Calculated properties

crystal; space group; theory; remark; net moment [μB/formula unit]
Hf3Sn; P42/n; r2SCAN+rVV10; -; 0.00
Zr2VTe4; C2/m; HSE06 hybrid DFT; other calculations of this phase find no net moment; 1.89
Co25Si9; P-3; r2SCAN meta-GGA; -; 29.42
Si3O4; C2; r2SCAN meta-GGA; -; 0.00
Hf2TaN3; P63/mmc; r2SCAN meta-GGA; -; 0.00
In3Se2S2; C2/m; r2SCAN meta-GGA; -; 0.00
Ta2VWN6; Pmm2; r2SCAN meta-GGA; -; 0.62
Hf3TiN; C2/m; r2SCAN meta-GGA; -; 0.00
Ni5Au3; Cmmm; PBEsol+SOC; another spin order may be lower; 2.12
BaRuSbO6; P312; MS2; other calculations of this phase find no net moment; 3.00
SrPaNb2O8; I-4; r2SCAN meta-GGA; -; 0.00
AgSn2Te3; P-3m1; r2SCAN+rVV10; -; 0.00